{"compound": "KNi2O4", "space_group": "R-3m, #166", "method": "r2SCAN+rVV10", "unit cell volume (hexagonal axes, Z = 6) [Å³]": 516.6}
{"compound": "Cs2Au2ICl5", "space_group": "Cmmm, #65", "method": "r2SCAN+rVV10", "unit cell volume [Å³]": 1258, "number of atoms in the cell": 40}
{"compound": "ordered Sn0.5Si0.5C", "space_group": "Cm, #8", "method": "PET-OMat-S (machine-learned potential)", "unit cell volume (24 atoms) [Å³]": 324.4, "volume per atom [Å³]": 13.52}
{"compound": "YB2C2", "space_group": "P4/mbm, #127", "method": "GGA-PBE", "unit cell volume (10 atoms) [Å³]": 102.3}
{"compound": "IrCu", "space_group": "Cmmm, #65", "method": "GGA-PBEsol", "unit cell volume (Z = 2) [Å³]": 52.87}
{"compound": "MgNb6O16", "space_group": "P1, #1", "method": "r²SCAN", "unit cell volume [Å³]": 276.0, "number of atoms in the cell": 23}
{"compound": "TaNb2RuN4", "space_group": "P3m1, #156", "method": "GGA-PBEsol", "unit cell volume [Å³]": 84.43, "number of atoms in the cell": 8}
{"compound": "Na2MoO2F4", "space_group": "P2_1/c, #14", "method": "r²SCAN", "unit cell volume [Å³]": 508.3, "number of atoms in the cell": 36}